According to CHGNet 0.3.0 (machine-learned potential), LaPdSn in P-62m has a unit-cell volume of 222.4 Å³ and a number of atoms in the cell of 9.
At the r2SCAN+rVV10 level, rhombohedral CsCaP in R-3m, No. 166 shows a unit-cell volume (hexagonal axes, 18 atoms) of 657.0 Å³ and a volume per atom of 36.50 Å³.
According to rev-vdW-DF2, wurtzite AlN in P63mc has a unit-cell volume (4 atoms) of 42.31 Å³.
According to DFT-PBE, R8 Ge has a unit-cell volume (hexagonal axes, 24 atoms) of 518.6 Å³.
According to PBE+U, rhombohedral CoB2GeO6 in R-3, No. 148 has a unit-cell volume (hexagonal axes) of 271.2 Å³, a number of atoms in the cell of 30 and a volume per atom of 9.040 Å³.
According to DFT-PBEsol, monoclinic HfTiVTa2C5 in Pm, No. 6 has a unit-cell volume (Z = 2) of 211.6 Å³.
According to DFT-r2SCAN, tetragonal WRuN in P4/nmm, No. 129 has a unit-cell volume of 69.00 Å³, a number of formula units Z of 2 and a volume per atom of 11.50 Å³.
At the DFT-PBEsol level, monoclinic Ag6P2TeS7 in Pm, No. 6 shows a unit-cell volume of 340.6 Å³ and a number of formula units Z of 1.
At the DFT-r2SCAN level, hexagonal Sc6CuSb2 in P-62m, No. 189 shows a unit-cell volume (9 atoms) of 201.2 Å³.
At the DFT-r2SCAN level, monoclinic AgBO2 in Cc, No. 9 shows a unit-cell volume (16 atoms) of 228.3 Å³.
According to DFT-PBEsol, YZrHCl in R3m has a unit-cell volume (hexagonal axes) of 228.5 Å³ and a number of atoms in the cell of 12.
According to DFT-r2SCAN, β-Gd2B4O9 has a unit-cell volume of 283.8 Å³ and a number of formula units Z of 2.
According to DFT-HSE06, rhombohedral Sr2Ca2Pt2Pd in R3m, No. 160 has a unit-cell volume (hexagonal axes, 21 atoms) of 560.8 Å³.
According to DFT-r2SCAN, monoclinic Sr12GdBi10Cu12ScS36 in Pm, No. 6 has a unit-cell volume (72 atoms) of 1622 Å³ and a volume per atom of 22.53 Å³.
At the SevenNet-0 (machine-learned potential) level, orthorhombic AgAlTe2 in Pmn2_1, No. 31 shows a unit-cell volume of 254.9 Å³ and a number of formula units Z of 2.
At the DFT-r2SCAN level, monoclinic ordered In0.5Ga0.5BSb2 in Cm, No. 8 shows a unit-cell volume (16 atoms) of 392.0 Å³.